First-principles data

RbTaB6O12 (space group R-3) / r²SCAN+rVV10 / total magnetic moment per atom: 0.0 μ_B/atom